Calculated properties

Calculations on Sr2YCoO6 (I4/mmm, #139) with r2SCAN+U yield a d ln M/d ln V of 1.17 and a bulk modulus −V(∂P/∂V) of 146 GPa. Calculations on LaAg2CuF8 (P-1, #2) with r2SCAN meta-GGA yield a d ln M/d ln V of -0.10 and a bulk modulus −V(∂P/∂V) of 68.1 GPa. Calculations on Cr3Rh5 (Cmmm) with r2SCAN meta-GGA yield a d ln M/d ln V of 1.31 and a bulk modulus −V(∂P/∂V) of 206 GPa. Calculations on Co4NiRhIr2 (P4/mmm, #123) with r2SCAN meta-GGA yield a d ln M/d ln V of 0.46 and a bulk modulus −V(∂P/∂V) of 236 GPa. Calculations on TaFeAs (Pnma, #62) with r2SCAN meta-GGA yield a d ln M/d ln V of 9.23. With r2SCAN meta-GGA, we obtain for HfTi2InN (P4/mmm) a d ln M/d ln V of 3.53 and a bulk modulus −V(∂P/∂V) of 156 GPa. With r2SCAN meta-GGA, we obtain for Ti2Co2Au (P4/mbm, #127) a d ln M/d ln V of 6.48 and a bulk modulus −V(∂P/∂V) of 161 GPa. Calculations on L12 Pd3Pt (Pm-3m, #221) with r2SCAN meta-GGA yield a d ln M/d ln V of 2.60.